rock salt cadmium(II) sulfide by DFT-LDA -> conventional cell volume (8 atoms) 153.9 Å³
PbGeSSe (Amm2) by rev-vdW-DF2 -> conventional cell volume (Z = 2) 194.7 Å³
ZrSi2O6 (C222) by GGA-PBE -> conventional cell volume (Z = 2) 314.0 Å³
KCd2InSe4 (I-42m) by GGA-PBEsol (remark: doubtful: it relaxed to a cell whose proportions differ from the given one's by over 8%) -> conventional cell volume (16 atoms) 491.2 Å³
MoSi5C6 (P3m1) by GGA-PBEsol -> conventional cell volume (12 atoms) 128.6 Å³, volume per atom 10.71 Å³
Mg2ScNbO6 (R3) by GGA-PBEsol -> conventional cell volume (hexagonal axes, Z = 3) 327.9 Å³
SrYGa4 (F-43m) by SevenNet-l3i5 (machine-learned potential) -> conventional cell volume (24 atoms) 522.0 Å³
ThFe2 (Fd-3m) by r²SCAN+rVV10 -> conventional cell volume (Z = 8) 411.3 Å³